{"compound": "WMoAl10", "space_group": "P312", "method": "PET-OMat-S (machine-learned potential)", "cell volume V [Å³]": 184.6, "number of formula units Z": 1}
{"compound": "YRuGe3", "space_group": "I4mm", "method": "LDA", "cell volume V (10 atoms) [Å³]": 181.2}
{"compound": "Ni2FeSbO6", "space_group": "R3", "method": "HSE06", "cell volume V (hexagonal axes, Z = 3) [Å³]": 314.1}
{"compound": "ScSbTe3", "space_group": "R3m", "method": "vdW-DF-cx", "cell volume V (hexagonal axes, 15 atoms) [Å³]": 453.3}
{"compound": "HgMnTiI6", "space_group": "P312", "method": "r²SCAN+U+rVV10", "cell volume V [Å³]": 309.8, "number of formula units Z": 1}
{"compound": "Mg7SeTe6", "space_group": "R-3m", "method": "PET-OMAD-S (machine-learned potential)", "cell volume V (hexagonal axes, 42 atoms) [Å³]": 1046}
{"compound": "Sr2Mg2GaSn", "space_group": "Pmc21", "method": "LDA", "cell volume V (12 atoms) [Å³]": 321.0, "volume per atom [Å³]": 26.75}
{"compound": "AgCu2GaTe4", "space_group": "Fmm2", "method": "PBEsol", "cell volume V (Z = 4) [Å³]": 858.3}
{"compound": "Y2NiCuC", "space_group": "P4/mmm", "method": "PBEsol", "cell volume V [Å³]": 85.95, "number of formula units Z": 1}
{"compound": "As2O3", "space_group": "Cc", "method": "r²SCAN+rVV10", "cell volume V [Å³]": 317.2, "number of atoms in the cell": 20}
{"compound": "TaMnIr2", "space_group": "P4/mmm", "method": "r2SCAN", "cell volume V (4 atoms) [Å³]": 59.24}
{"compound": "Rb2Li2ZnCdSe4", "space_group": "C222", "method": "PBEsol", "cell volume V [Å³]": 496.4, "number of formula units Z": 2}